Simulation summary

compound  space group  theory  energy of mixing from Ba6S5 and Ba6Se5 in the C2/m structure [meV/atom]
monoclinic Ba6S2Se3  C2  SOGGA11  1.148